Simulation summary

Within PET-MAD-S 1.6+D3(BJ) (machine-learned potential), an atomically thin sheet of IPZn2 (two monolayers stacked with a 180° twist, iodine above phosphorus) is found to have a bilayer E_bind per unit area of 0.228 J/m².
Within r2SCAN+rVV10, CsSbTe [P21/m] is found to have an enthalpy of formation of -0.68 eV per atom.
Within r2SCAN+rVV10, BiTbTe3 [R-3m] (remark: without LO-TO splitting) is found to have a highest optical phonon frequency at Γ of 159 cm^-1.
Within DFT (LDA), B6Y [Pm-3m] is found to have a cell volume per atom of 9.5 Å³ per atom.